Within r2SCAN, CsRuIO₆ [P312, no. 149] is found to have a cell volume of 160.5 Å³ and a number of atoms in the cell of 9.
wurtzite InN [P63mc] was studied in PBE, where its unit cell volume equals 65.14 Å³, its number of atoms in the cell equals 4 and its volume per atom equals 16.28 Å³.
Li₄TeI₂ [R3̄m, no. 166] was studied in r2SCAN+rVV10, where its unit-cell volume (hexagonal axes, Z = 3) equals 587.4 Å³ and its volume per atom equals 27.97 Å³.
P₂O₂F₄ [P1̄, no. 2] was studied in r2SCAN+D4, where its volume of the unit cell equals 243.5 Å³ and its number of formula units Z equals 2.
Within r2SCAN+rVV10, Cs₂LiAgCl₄ [P4mm, no. 99] is found to have a unit cell volume of 233.8 Å³, a number of atoms in the cell of 8 and a volume per atom of 29.23 Å³.
AgPbAsO₄ [P1̄, no. 2] was studied in r2SCAN, where its unit cell volume equals 215.4 Å³ and its number of formula units Z equals 2.
Within PBE+D3(BJ), ordered VS₀.₅Se₁.₅ [P3m1, no. 156] is found to have a cell volume of 111.3 Å³, a number of atoms in the cell of 6 and a volume per atom of 18.55 Å³.
Ba₂Cd₂(PO₄)₂(TeO₃) [P2₁/c, no. 14] was studied in r2SCAN, where its conventional cell volume (Z = 4) equals 1135 Å³.
Within r2SCAN, TiRuSi [P6̄2m, no. 189] is found to have a cell volume V (Z = 3) of 127.5 Å³ and a volume per atom of 14.17 Å³.
Within PBEsol, cubic perovskite CaCoO₃ is found to have a conventional cell volume (Z = 1) of 50.81 Å³.
MgCu2Se2 [P-4m2] was studied in PBE, where its volume of the unit cell (5 atoms) equals 101.3 Å³ and its volume per atom equals 20.26 Å³.
WTi₃ [P4/mmm, no. 123] was studied in r2SCAN, where its volume of the conventional unit cell equals 66.82 Å³, its number of formula units Z equals 1 and its volume per atom equals 16.70 Å³.
Within r2SCAN+U, Gd₂VO₅ [C2/c, no. 15] is found to have a volume of the conventional unit cell (64 atoms) of 933.1 Å³ and a volume per atom of 14.58 Å³.
Within PBE, Ni₉Pt₂Pd [P4/mmm, no. 123] is found to have a cell volume V of 146.0 Å³ and a number of formula units Z of 1.
Within r2SCAN+rVV10, C₇H₇ClCuNO [P2₁/c, no. 14] is found to have a volume of the unit cell of 745.2 Å³ and a number of formula units Z of 4.
ZrRuAuZn [Pmmm] was studied in HISS, where its unit cell volume equals 64.50 Å³ and its number of atoms in the cell equals 4.
Cs₃ScCl₆ [Fm3̄m, no. 225] was studied in BLYP, where its conventional cell volume equals 1543 Å³, its number of formula units Z equals 4 and its volume per atom equals 38.57 Å³.
Within PET-OMat-S (machine-learned potential), ordered Cd₀.₂Mg₀.₈O [I4̄m2, no. 119] is found to have a unit cell volume (20 atoms) of 262.6 Å³ and a volume per atom of 13.13 Å³.
IrSn4 [Ccce] was studied in r2SCAN, where its unit cell volume (Z = 4) equals 462.4 Å³ and its volume per atom equals 23.12 Å³.
Ba₂Cu₄Zr₃S₁₀ [C2/m, no. 12] was studied in r2SCAN+rVV10, where its cell volume (Z = 2) equals 833.3 Å³ and its volume per atom equals 21.93 Å³.
Within r2SCAN, GaTaSe₂ [P6̄m2, no. 187] is found to have a cell volume of 91.08 Å³, a number of atoms in the cell of 4 and a volume per atom of 22.77 Å³.
Al₃Ge₂Sb₃ [R3m, no. 160] was studied in r2SCAN, where its unit cell volume (hexagonal axes) equals 670.6 Å³ and its number of formula units Z equals 3.
wurtzite CdSe was studied in PBE, where its cell volume equals 120.3 Å³ and its number of formula units Z equals 2.
PtSi [P213] was studied in PBE, where its volume of the conventional unit cell equals 122.4 Å³, its number of atoms in the cell equals 8 and its volume per atom equals 15.30 Å³.